First-principles data

Q: What does DD-RSH-CAM with spin-orbit coupling give for Zn₂BaO₃ (Cmc2₁)?
A: The calculated smallest vertical gap relative to the band gap Eg, both from DD-RSH-CAM is 0.00 eV.

Q: What does r2SCAN+rVV10 give for NpK₃Se₄ (P2/c)?
A: The average volume per atom is 31.4 Å^3/atom.

Q: What does r2SCAN give for Nb3Mn3N (I41md)?
A: The ΔHf is -0.48 eV per atom.

Q: What does r2SCAN+rVV10 give for SnIn₂ZnAs₄ (I4̄2m) (at a temperature of 300 K)?
A: The ω at 50% κph accumulation (100 nm grains) is 51 cm⁻¹ and the ω at 90% κph accumulation (100 nm grains) is 119 cm⁻¹.

Q: What does HSE06 with spin–orbit coupling give for stephanite (Ag₅SbS₄)?
A: The σ/τ at zero doping and T = 900 K is 0.00047 ×10¹⁸ per Ω m s.

Task: estimate the HSE06 result for ZnInGaO4 (P21/m).
Answer: calculated minimum direct energy gap 3.21 eV, density 6.34 g/cc and formation energy with respect to competing phases 16 meV/atom
In the lab, ZnInGaO4 (R-3m) shows a band gap of 3.5 eV (single crystal) and a density of 6.1 g/cm³ (single crystal, epitaxial film, X-ray reflectivity).

Task: estimate the r2SCAN result for Ni₉Sc₂Y (R3̄m).
Answer: incompressibility 161 GPa

Q: What does LDA give for VTa₂N₃ (Amm2)?
A: The density of electronic states g(E) within roughly 0.2 eV on either side of the Fermi level is 0.114 states/eV per atom.